{"compound": "PdTl", "space_group": "P63/mmc", "method": "DFT-r2SCAN", "cell volume [Å³]": 86.60, "number of atoms in the cell": 4}
{"compound": "M'-yttrium orthotantalate", "space_group": "P2/c", "method": "DFT-PBEsol", "unit cell volume [Å³]": 144.6, "number of atoms in the cell": 12, "volume per atom [Å³]": 12.05}
{"compound": "tetragonal Tl₂CuNiF₆", "space_group": "P4/mbm", "method": "r2SCAN+rVV10", "cell volume V (Z = 2) [Å³]": 271.8}
{"compound": "Ti2Cr2CuTe8", "space_group": "Imm2", "method": "DFT-HSE06", "unit cell volume (26 atoms) [Å³]": 694.1}
{"compound": "triclinic Cd₃O₂(TeO₃)", "space_group": "P1̄", "method": "r2SCAN+rVV10", "unit cell volume [Å³]": 1025, "number of formula units Z": 8}
{"compound": "YPd5Al4", "space_group": "P4/mmm", "method": "r2SCAN+SOC", "unit cell volume [Å³]": 154.5, "number of formula units Z": 1}
{"compound": "hexagonal Ca₆MgHg₂", "space_group": "P6̄2m", "method": "DFT-r2SCAN", "unit cell volume (9 atoms) [Å³]": 299.9, "volume per atom [Å³]": 33.32}
{"compound": "tetragonal hydrogen bromide", "space_group": "I4mm", "method": "r2SCAN+D3(BJ)", "remark": "doubtful", "unit cell volume [Å³]": 94.26, "number of atoms in the cell": 4}
{"compound": "hexagonal ordered Sn₀.₅Ge₀.₅", "space_group": "P6₃mc", "method": "DFT-r2SCAN", "unit cell volume [Å³]": 114.9, "number of atoms in the cell": 4}
{"compound": "triclinic Cd₂Pb₄Se₃S₃", "space_group": "P1", "method": "DFT-PBEsol", "volume of the conventional unit cell [Å³]": 301.7, "number of formula units Z": 1}
{"compound": "trigonal In₂AlN₂Sb", "space_group": "P3m1", "method": "HISS", "unit cell volume (Z = 2) [Å³]": 223.8}
{"compound": "trigonal Hf₂TaSe₆", "space_group": "P3̄1m", "method": "r2SCAN+D4", "unit-cell volume [Å³]": 219.5, "number of atoms in the cell": 9}